Cu₂Pt₃Co [Pmm2] was studied in HSE06 (remark: another spin order may be lower), where its net moment equals 2.91 μB/formula unit. Mn₂WP₁₂ [C2/c] was studied in r2SCAN, where its total spin moment per formula unit equals 0.00 μB. Fe₉Zr₂Hf [R-3m] was studied in r2SCAN, where its magnetic moment equals 18.03 μB/formula unit. PtZnO₃ [R-3] was studied in r2SCAN, where its magnetic moment per formula unit equals 0.00 μB. CuCo₉Fe₆ [P4/mmm] was studied in r2SCAN, where its total spin moment per formula unit equals 33.52 μB. MnAuS₂ [P2/c] was studied in LDA (remark: another spin order may be lower), where its magnetic moment per formula unit equals 2.01 μB. BiLa₄SbN [Cmcm] was studied in r²SCAN+rVV10, where its net moment equals 0.00 μB/formula unit. CrCa₂₆F₅₄ [Immm] was studied in r2SCAN (remark: the magnetic order is undecided), where its magnetic moment equals 4.00 μB/formula unit. Within r2SCAN, Ta₂Sr₂O₇ [Fd-3m] is found to have a total magnetic moment per formula unit of 0.00 μB. NbCu3 [Pm-3m] was studied in PBEsol (remark: doubtful; another spin order may be lower), where its total magnetic moment per formula unit equals 0.97 μB. Within r2SCAN, Na₂SbAsO₆ [Imma] is found to have a magnetic moment of 0.00 μB/formula unit. Within PBEsol+U, UAg₂F₆ [P-62m] (remark: another spin order may be lower) is found to have a magnetic moment of 2.00 μB per formula unit. Mo₅C₂ [C2/c] was studied in PBEsol, where its total magnetic moment equals 0.00 μB/formula unit. Within PBEsol, Hf2FeN [P63/mmc] (remark: another spin order may be lower) is found to have a magnetic moment per formula unit of 0.73 μB. WHfV₂S₈ [Pmm2] was studied in LDA (remark: another spin order may be lower), where its net magnetic moment equals 0.99 μB/formula unit. MnSc₂Mg₂S₆ [C2/m] was studied in rSCAN (remark: other calculations of this phase find no net moment), where its magnetic moment per formula unit equals 5.00 μB. Within r2SCAN, Mo₂FeRbO₈ [P-3] (remark: not the ground state) is found to have a magnetic moment of 5.00 μB per formula unit. MoVF₆ [R-3] was studied in r2SCAN, where its total spin moment per formula unit equals 5.00 μB. Within r2SCAN, AuFeSb₄ [P2₁/c] is found to have a magnetic moment of 0.00 μB/formula unit. CoAuF₃ [R-3c] was studied in PBE+U (remark: another spin order may be lower), where its total magnetic moment equals 3.0 μB per formula unit. Within r2SCAN, antifluorite Rb2Te [Fm-3m] is found to have a total spin moment per formula unit of 0.00 μB. Within PBEsol, GaFeMn₁₄ [Amm2] (remark: doubtful; another spin order may be lower) is found to have a net magnetic moment of 1.65 μB/formula unit. FeSn₂V₃P₆O₂₄ [P1] was studied in r²SCAN+U, where its magnetic moment equals 0.00 μB per formula unit. Within PBE, AlMn₆BSb [P-6] (remark: another spin order may be lower) is found to have a net moment of 10.27 μB/formula unit.